Crystal  Space group  Case  Method  Result
Hf2 Pd1 Ru1 Sb2  #122  hole transport  HSE06 + spin-orbit coupling  Seebeck coefficient at 600 K (doping 1e+18 per cm³) 642 μV/K; Seebeck coefficient at 600 K (doping 1e+19 per cm³) 444 μV/K; Seebeck coefficient at 600 K (doping 1e+20 per cm³) 252 μV/K; Seebeck coefficient at 600 K (doping 1e+21 per cm³) 103 μV/K
Sr1 Zn4 Zr1  #191  -  r²SCAN  nearest neighbours (Zn–Zn) 2.53 Å; nearest neighbours (Zr–Zn) 2.89 Å; nearest neighbours (Sr–Zn) 3.45 Å
Cs1 F6 Re1  #148  -  r2SCAN and HSE06  highest polar longitudinal frequency 664 cm-1
C₇H₁₀N₂O₂  #2  -  HSE  calculated least direct gap 5.88 eV; calculated band gap with spin-orbit coupling 5.86 eV
HfCrSi  Pnma  -  r2SCAN + spin-orbit coupling  orbital moments (spins along a, Hf) -0.009 μB; orbital moments (spins along a, Cr) -0.031 μB; orbital moments (spins along c, Cr) -0.029 μB
Ag1 Sr1 Zn1  #12  -  r²SCAN  resistivity times mean free path along worst axis 25.8 ×10⁻¹⁶ Ω m²
Ca2 Li4 Mg1 N6 Si2  #12  point defect Eu(Ca)  r2SCAN with HSE06 band edges  unpaired electrons (charge +1) 6; unpaired electrons (charge 0) 7; unpaired electrons (charge -1) 8
As1 Ga3 S3  #8  hole transport  r2SCAN + spin-orbit coupling  highest power factor over relaxation time (300 K) 12 ×10¹⁰ W/(m K² s); highest power factor over relaxation time (600 K) 24 ×10¹⁰ W/(m K² s); highest power factor over relaxation time (900 K) 32 ×10¹⁰ W/(m K² s)